First-principles data

Calculations on MgVO3 in R3c (double counting: following, kelvin: 600) with PBEsol+DMFT at 600 K yield a percentage of magnetic-ion-derived states at the poorer edge of the DMFT gap Eg, reported as 0 if Eg is zero or set by a wide band of 0.0 %.
Calculations on MnGeO3 in C2/m (double counting: following, kelvin: 600) with PBEsol+DMFT at 600 K yield a percentage of magnetic-ion-derived states at the poorer edge of the DMFT gap Eg, reported as 0 if Eg is zero or set by a wide band of 0.0 %.
Calculations on tetragonal WMn2Co4Ge in P4/mmm (double counting: fixed, kelvin: 600) with PBEsol+DMFT at 600 K with a fixed double counting yield a percentage of magnetic-ion-derived states at the poorer edge of the DMFT gap Eg, reported as 0 if Eg is zero or set by a wide band of 0.0 %.
Calculations on monoclinic CoPdO4 in P2/m (double counting: fixed, kelvin: 600) with PBEsol+DMFT at 600 K with a fixed double counting yield a percentage of magnetic-ion-derived states at the poorer edge of the DMFT gap Eg, reported as 0 if Eg is zero or set by a wide band of 0.0 %.
Calculations on CaLaNi10 in P6/mmm (double counting: fixed, kelvin: 600) with PBEsol+DMFT at 600 K with a fixed double counting yield a percentage of magnetic-ion-derived states at the poorer edge of the DMFT gap Eg, reported as 0 if Eg is zero or set by a wide band of 0.0 %.
Calculations on cubic KRhO3 in Pm-3m (j: 0.2, double counting: following, kelvin: 600) with PBEsol+DMFT at 600 K with J = 0.2 eV yield a percentage of magnetic-ion-derived states at the poorer edge of the DMFT gap Eg, reported as 0 if Eg is zero or set by a wide band of 0.0 %.
With PBEsol+DMFT at 600 K, we obtain for CuFeO(PO4) in C2/c (double counting: following, kelvin: 600) a percentage of magnetic-ion-derived states at the poorer edge of the DMFT gap Eg, reported as 0 if Eg is zero or set by a wide band of 4 %.
With PBEsol+DMFT at 600 K with a fixed double counting, we obtain for cubic TiNiSb in F-43m (double counting: fixed, kelvin: 600) a percentage of magnetic-ion-derived states at the poorer edge of the DMFT gap Eg, reported as 0 if Eg is zero or set by a wide band of 0.0 %.